Computed values

crystal, space group, method, 298 K rms displacement ⟨u_c²⟩^(1/2) of barium atoms [Å], 298 K rms displacement ⟨u_⊥c²⟩^(1/2) of barium atoms [Å], 298 K rms displacement ⟨u_c²⟩^(1/2) of iridium atoms [Å], 298 K rms displacement ⟨u_⊥c²⟩^(1/2) of iridium atoms [Å], 298 K rms displacement ⟨u_c²⟩^(1/2) of oxygen atoms [Å], 298 K rms displacement ⟨u_⊥c²⟩^(1/2) of oxygen atoms [Å]
Ba2IrO4, I41/acd, r²SCAN, 0.079, 0.085, 0.060, 0.058, 0.101, 0.103